Computed values

Formula; Symmetry; Case; Functional; Surface IP [eV]
Ca4Bi2O; I4/mmm; (107) surface, ending in half a plane of CaBi2 over Ca, from the bulk band edges; r2SCAN+rVV10; 3.62
Na₄P₄O₈N₄H₄·2H₂O; C2/c, No. 15; (111̄)-oriented surface, outermost layer H (out of PONH₃), subsurface OH (out of NaO₂NH₂), H (out of NaO₂H), O, NaO₂ (out of NaO₂H), NaONH (out of NaO₂NH₂), PH, Na, PONH₂ (out of PONH₃) and NaPO, from the bulk band edges; HSE06; 6.78